Computed values

Compound  Symmetry  lab value  Theory  Result
calcium fluoride  Fm-3m  linear thermal expansion coefficient = 19.5 10⁻⁶/K (293 K), Grüneisen parameter = 1.68 (CaF2 structure, thermodynamic)  r²SCAN, quasi-harmonic to first order  average linear CTE at 300 K (r2SCAN) 18.4 ppm/K; mode-averaged Grüneisen parameter at 300 K calculated with the r²SCAN functional 1.77; thermal pressure coefficient αK_T at 300 K calculated with r²SCAN 4.75 MPa/K
Ti3GaN2  P6_3/mmc  -  r²SCAN, quasi-harmonic to first order  average linear CTE at 300 K (r2SCAN) 7.97 ppm/K; mean αL (r²SCAN, 300–1000 K) 9.3 ppm/K; mode-averaged Grüneisen parameter at 300 K calculated with the r²SCAN functional 1.62; thermal pressure coefficient αK_T at 300 K calculated with r²SCAN 4.56 MPa/K